Simulation summary

La5Ti4O15 (space group P-3c1) was studied in DFT (r2SCAN), where its formation energy relative to the convex hull equals 36 meV/atom, its atomisation energy per atom equals 6.97 eV/atom, its DOS at EF equals 0.14 per eV per atom, its bare Sommerfeld coefficient equals 7.7 mJ/(mol K²) and its D_calc equals 6.36 g/cc.
Within DFT (PBEsol), Hf3CN2 (space group I4/mmm) is found to have a frequency of the lowest Γ-point optical mode (negative values denote imaginary frequencies) of 130.5 cm⁻¹, a direction-averaged CLTE at room temperature of 5.603 ×10⁻⁶ K⁻¹, a thermodynamic Grüneisen parameter γth at room temperature of 1.689, a Cp at room temperature of 117.66 J/(mol K) and a S(298.15 K) of 127.68 J/(mol K).
an Ir3Co(100) slab (space group I4/mmm) (7.5-Å-thick slab) was studied in PBEsol+DMFT, where its Sommerfeld constant equals 45.96 mJ/(mol K²).
Ca8Ir2Ag (space group Cm) was studied in DFT (r2SCAN), where its formation energy relative to the convex hull equals 47 meV/atom, its atomisation energy per atom equals 3.33 eV/atom, its DOS at EF equals 0.49 per eV per atom, its bare Sommerfeld coefficient equals 12.8 mJ/(mol K²), its D_calc equals 4.11 g/cc and its formation energy E_f calculated with spin–orbit coupling (SOC) equals -0.238 eV/atom.
Within DFT (r2SCAN), SrNi2Ge2 (space group I4/mmm) is found to have a formation energy relative to the convex hull of 0.0 meV/atom, an atomisation energy per atom of 4.29 eV/atom, a DOS at EF of 0.59 per eV per atom, a bare Sommerfeld coefficient of 6.95 mJ/(mol K²) and a D_calc of 6.52 g/cc.
Within PBEsol+DMFT, ScMn4P2 (space group P42/mnm) is found to have a Sommerfeld constant of 21.140 mJ/(mol K²).
Ni5Al (space group C2/m) was studied in DFT (r2SCAN), where its formation energy relative to the convex hull equals 36 meV/atom, its atomisation energy per atom equals 4.72 eV/atom, its DOS at EF equals 0.84 per eV per atom, its bare Sommerfeld coefficient equals 11.88 mJ/(mol K²) and its D_calc equals 8.19 g/cc.
Within r2SCAN+U, YCrGeO5 (space group Pbam) is found to have a S_vib(50 K) of 4.8 J/(mol K), a S_vib(100 K) of 24.8 J/(mol K), a S_vib(200 K) of 79.2 J/(mol K), a S_vib(298 K) of 130.4 J/(mol K), a S_vib(600 K) of 246.4 J/(mol K) and a S_vib(1000 K) of 342.4 J/(mol K).